r2SCAN run on VPd8 (I4/mmm) finished: volume of the unit cell (Z = 2) = 263.7 Å³
PET-OMat-S+D3(BJ) (machine-learned potential) run on Al₂PAs (I-42d) finished: volume of the unit cell = 343.2 Å³, number of formula units Z = 4, volume per atom = 21.45 Å³
r2SCAN run on Zr₃HfO₈ (P-4m2) finished: volume of the unit cell = 135.0 Å³, number of formula units Z = 1, volume per atom = 11.25 Å³
MEAM (force field) run on Mn2CoNi (Pmmm) finished: volume of the unit cell (4 atoms) = 46.18 Å³
r2SCAN run on Ta₃O₈ (Pmma) finished: volume of the unit cell (Z = 4) = 591.4 Å³, volume per atom = 13.44 Å³
r2SCAN run on CaPd5C3 (P3) finished: volume of the unit cell (Z = 8) = 1014 Å³
r2SCAN run on orthorhombic GaLaO₃ finished: volume of the unit cell = 236.4 Å³, number of atoms in the cell = 20
PET-OMAD-S (machine-learned potential) run on Al₄P₂AsSb (Cm) finished: volume of the unit cell = 367.9 Å³, number of formula units Z = 2
SevenNet-l3i5 (machine-learned potential) run on Ru₂TaHf (Fm-3m) finished: volume of the unit cell = 265.0 Å³, number of atoms in the cell = 16, volume per atom = 16.56 Å³
r²SCAN+rVV10 run on Np₂MnCs₂Se₆ (C2/m) finished: volume of the unit cell (Z = 2) = 735.0 Å³, volume per atom = 33.41 Å³
SevenNet-l3i5 (machine-learned potential) run on CoLaGe (P4/nmm) finished: volume of the unit cell (6 atoms) = 124.7 Å³
LDA run on In₅P₄Sb (Imm2) finished: volume of the unit cell = 529.3 Å³, number of formula units Z = 2
AM05 run on layered perovskite Sr2RuO4 (I4/mmm) finished: volume of the unit cell (14 atoms) = 188.7 Å³, volume per atom = 13.48 Å³
r2SCAN run on Ag₂YMg (Fm-3m) finished: volume of the unit cell = 337.3 Å³, number of atoms in the cell = 16
BLYP run on ordered SrZnIn₀.₅Ga₂.₅ (C2) finished: volume of the unit cell = 480.4 Å³, number of atoms in the cell = 20, volume per atom = 24.02 Å³
SevenNet-l3i5 (machine-learned potential) run on ordered MgS₀.₅Se₀.₅ (P3m1) finished: volume of the unit cell (4 atoms) = 99.97 Å³
HSE06 run on SiC₂N₄ (Pn-3m) finished: volume of the unit cell (14 atoms) = 292.3 Å³
PBEsol run on CaB₂C₂ (Pnnm) finished: volume of the unit cell = 108.1 Å³, number of formula units Z = 2, volume per atom = 10.81 Å³
LDA run on PdNb₃ (Cmmm) finished: volume of the unit cell = 129.7 Å³, number of formula units Z = 2
SCAN+rVV10 run on CdCa₂Te₃ (P-3m1) finished: volume of the unit cell (6 atoms) = 184.6 Å³
r²SCAN+rVV10 run on 1T-TiS₂ (P-3m1) finished: volume of the unit cell = 57.78 Å³, number of atoms in the cell = 3, volume per atom = 19.26 Å³
r²SCAN+rVV10 run on InPbBrF₂ (P2₁/m) finished: volume of the unit cell = 242.7 Å³, number of atoms in the cell = 10
PBEsol run on LuLa₃O₆ (P3m1) finished: volume of the unit cell (Z = 1) = 151.1 Å³, volume per atom = 15.11 Å³
r²SCAN+D3(BJ) run on WReS4 (P-6m2) finished: volume of the unit cell = 107.7 Å³, number of formula units Z = 1
r2SCAN run on AlPt₅ (P4/mmm) finished: volume of the unit cell = 89.59 Å³, number of atoms in the cell = 6
PET-OMat-S (machine-learned potential) run on MoZrN (P31m) finished: volume of the unit cell (Z = 3) = 125.4 Å³, volume per atom = 13.94 Å³
r²SCAN+D4 run on cubic SrF₂ (Fm-3m) finished: volume of the unit cell (12 atoms) = 193.1 Å³
r2SCAN run on Ba2Mg2Ag (C2/c) finished: volume of the unit cell (Z = 4) = 707.8 Å³, volume per atom = 35.39 Å³
PBEsol run on SrAs₂Se₂S₂ (P1) finished: volume of the unit cell (7 atoms) = 187.0 Å³
PBEsol run on Pd₆SiGe₂ (P-6) finished: volume of the unit cell (9 atoms) = 130.7 Å³
r2SCAN run on rock-salt YN (Fm-3m) finished: volume of the unit cell = 117.4 Å³, number of atoms in the cell = 8
PBE run on CdBiO₂Cl (P2₁/m) finished: volume of the unit cell (10 atoms) = 208.5 Å³, volume per atom = 20.85 Å³